Calculated properties

| crystal | space group | method | unit-cell volume (10 atoms) [Å³] |
|---|---|---|---|
| tetragonal MgAl2C2 | P4_2/nmc | HSEsol | 126.6 |